Calculated properties

trigonal carborundum (space group P3m1), P on the C site (PC), 1a position (0, 0, 0.55), optimal growth conditions for forming this defect
functional: r²SCAN with HSE06 band edges
formation energy in the +1 charge state with the Fermi level at the valence band maximum: -0.09 eV
formation energy in the 0 charge state with the Fermi level at the valence band maximum: 2.50 eV

orthorhombic calcium trisulfide (space group Aea2), fixed SrS3 cell
functional: DFT-PBEsol
remark: doubtful
direction-averaged optical dielectric constant: 5.984
direction-averaged n(0): 2.446